Q: What does r2SCAN+rVV10 give for SnGa<sub>2</sub>MgAs<sub>4</sub> (space group I-42m, no. 121)?
A: The cell volume (16 atoms) is 397.4 Å³.

Task: estimate the WC result for NbTaCs<sub>2</sub>O<sub>6</sub> (space group Pmm2, no. 25).
Answer: cell volume (10 atoms) 175.5 Å³

Task: estimate the rSCAN result for Hg<sub>2</sub>SeS (space group P-4m2, no. 115).
Answer: cell volume (4 atoms) 111.8 Å³

Task: estimate the HSE06+D3(BJ) result for SbAsTe<sub>3</sub> (space group C2/m, no. 12).
Answer: cell volume 566.2 Å³ and number of formula units Z 4

Q: What does GGA-PBEsol give for CuAg<sub>8</sub> (space group P-1, no. 2)?
A: The cell volume is 145.0 Å³, the number of atoms in the cell is 9 and the volume per atom is 16.11 Å³.

Q: What does HSE06 hybrid DFT give for PbCdAg<sub>2</sub>S<sub>4</sub> (space group I-42m, no. 121)?
A: The cell volume (Z = 2) is 408.0 Å³.

Q: What does r2SCAN meta-GGA give for Ga<sub>3</sub>IrY<sub>2</sub> (space group P6<sub>3</sub>/mmc, no. 194)?
A: The cell volume (24 atoms) is 475.2 Å³ and the volume per atom is 19.80 Å³.

Q: What does r2SCAN meta-GGA give for RuNb<sub>2</sub> (space group P-3m1, no. 164)?
A: The cell volume is 49.08 Å³ and the number of formula units Z is 1.

Task: estimate the GGA-PBEsol result for Pt<sub>3</sub>V (space group P6<sub>3</sub>/mmc, no. 194).
Answer: cell volume 115.3 Å³ and number of atoms in the cell 8

Q: What does GGA-PBEsol give for GaAlAu<sub>2</sub>Zr<sub>2</sub> (space group P-4m2, no. 115)?
A: The cell volume is 121.4 Å³ and the number of formula units Z is 1.

Task: estimate the PET-OMat-S (machine-learned potential) result for Ti<sub>2</sub>ZrN<sub>3</sub> (space group Immm, no. 71).
Answer: cell volume (Z = 2) 126.6 Å³ and volume per atom 10.55 Å³

Task: estimate the GGA-PBEsol result for InCuSe2 (space group R-3m).
Answer: cell volume (hexagonal axes, Z = 3) 313.0 Å³

Task: estimate the r2SCAN meta-GGA result for CuSr<sub>2</sub>LiH<sub>6</sub> (space group I4/mmm, no. 139).
Answer: cell volume (Z = 8) 861.6 Å³

Task: estimate the GGA-PBEsol result for Pd2Ag2Al (space group I4/mmm).
Answer: cell volume 151.3 Å³ and number of atoms in the cell 10

Task: estimate the GGA-PBEsol result for PbF<sub>3</sub> (space group R-3, no. 148).
Answer: cell volume (hexagonal axes) 511.7 Å³ and number of atoms in the cell 24

Task: estimate the GGA-PBE result for Eu2O2H (space group R3m).
Answer: cell volume (hexagonal axes) 469.2 Å³ and number of atoms in the cell 30

Q: What does r2SCAN meta-GGA give for TaZrBa<sub>2</sub>S<sub>6</sub> (space group P2<sub>1</sub>/c, no. 14)?
A: The cell volume (20 atoms) is 480.0 Å³ and the volume per atom is 24.00 Å³.

Task: estimate the vdW-DF-cx result for half-Heusler ZrCoSb (space group F-43m).
Answer: cell volume 219.5 Å³, number of formula units Z 4 and volume per atom 18.29 Å³

Q: What does r2SCAN meta-GGA give for GeSiO4 (space group Cmmm)?
A: The cell volume is 103.0 Å³ and the number of formula units Z is 2.

Task: estimate the r2SCAN meta-GGA result for Ba<sub>5</sub>B<sub>3</sub>O<sub>9</sub>F (space group Pnma, no. 62).
Answer: cell volume 1167 Å³ and number of atoms in the cell 72

Task: estimate the r2SCAN meta-GGA result for TiZrCaO<sub>5</sub> (space group Pmn2<sub>1</sub>, no. 31).
Answer: cell volume (Z = 2) 210.7 Å³

Task: estimate the GGA-PBE result for Pb3SnS4 (space group P4/mmm).
Answer: cell volume (8 atoms) 212.9 Å³

Q: What does GGA-PBE give for TaOTe (space group Cmmm, no. 65)?
A: The cell volume is 225.8 Å³ and the number of atoms in the cell is 12.

Task: estimate the r2SCAN meta-GGA result for Mg<sub>2</sub>SiO<sub>4</sub> (space group Imma, no. 74).
Answer: cell volume (Z = 4) 268.8 Å³